We ran r²SCAN on NbVMo14 [Cmmm] and found that its magnitude of e²qQ/h at the V site is 0.833 MHz and its position of the highest-frequency peak in the vanadium NQR spectrum is 0.177 MHz.
We ran r²SCAN on Ca3CuGa3Ge2 [P-62m] and found that its magnitude of e²qQ/h at the Cu site is 2.43 MHz, its position of the highest-frequency peak in the copper NQR spectrum is 1.22 MHz, its EFG tensor eigenvalue Vzz for Ga is -4.94 ×10²¹ V/m², its Ga-site field-gradient asymmetry parameter is 0.01, its magnitude of e²qQ/h at the Ga site is 20.4 MHz and its position of the highest-frequency peak in the gallium NQR spectrum is 10.2 MHz.
We ran r²SCAN+U on Rb4CuCd3F12 [I4/mmm] and found that its magnitude of e²qQ/h at the Cu site is 161 MHz and its position of the highest-frequency peak in the copper NQR spectrum is 80.7 MHz.
When BaCu2F8 [I422] is calculated with r²SCAN, the magnitude of e²qQ/h at the Cu site is 124 MHz, the position of the highest-frequency peak in the copper NQR spectrum is 62.0 MHz, the EFG tensor eigenvalue Vzz for F is 20.8 ×10²¹ V/m² and the F-site field-gradient asymmetry parameter is 0.08.